DFT results

BaIn2O4 [P21/m]
functional: r²SCAN
unit-cell volume: 230.0 Å³
number of formula units Z: 2

RuNi5 [Amm2]
functional: r²SCAN
remark: doubtful
cell volume (Z = 2): 134.2 Å³